Computed values

MoO3·H2O (space group P21); PBEsol; unit cell volume 147.4 Å³; number of atoms in the cell 14; volume per atom 10.53 Å³